We ran PET-OMat-S (machine-learned potential) on Ag2 Mg1 Zn6 (C2/m) (remark: doubtful: it relaxed to a cell whose proportions differ from the given one's by over 8%) and found that its volume of the conventional unit cell (Z = 2) is 289.4 Å³ and its volume per atom is 16.08 Å³.

When Na2 O3 Re1 (P63/mcm) is calculated with r²SCAN, the unit cell volume is 323.3 Å³ and the number of formula units Z is 4.

When Cd2 Se1 Te3 Zn2 (P3m1) is calculated with PET-OMat-S (machine-learned potential), the unit-cell volume is 251.0 Å³, the number of formula units Z is 1 and the volume per atom is 31.38 Å³.

We ran PET-MAD-S 1.6 (machine-learned potential) on Au1 Cu1 In1 Pd1 (P-1) and found that its unit cell volume (4 atoms) is 64.12 Å³ and its volume per atom is 16.03 Å³.

We ran PET-OMat-S (machine-learned potential) on In2 Mn1 Ni1 (P4/mmm) and found that its volume of the unit cell (Z = 1) is 66.37 Å³.

We ran r²SCAN on Ca1 Cu3 O12 Ta2 Ti2 (Pn-3) and found that its volume of the conventional unit cell (40 atoms) is 424.8 Å³ and its volume per atom is 10.62 Å³.

We ran MS0 on ScZr3Ga2 (P-4m2) and found that its unit cell volume is 123.0 Å³ and its number of formula units Z is 1.

When As2 K4 Zn1 (R-3m) is calculated with PBEsol, the unit cell volume (hexagonal axes, Z = 3) is 741.3 Å³ and the volume per atom is 35.30 Å³.

When Bi3 Br1 La5 (P63/mcm) is calculated with r2SCAN+rVV10, the volume of the unit cell (Z = 2) is 563.9 Å³ and the volume per atom is 31.33 Å³.

We ran PBEsol on B19 MoPt and found that its volume of the conventional unit cell is 59.50 Å³ and its number of atoms in the cell is 4.

When xenon (Fm-3m) is calculated with HSE06+D3, the unit-cell volume is 287.4 Å³ and the number of atoms in the cell is 4.

We ran r2SCAN+rVV10 on Ge2 S3 Te1 (C2) and found that its unit cell volume is 317.8 Å³ and its number of formula units Z is 2.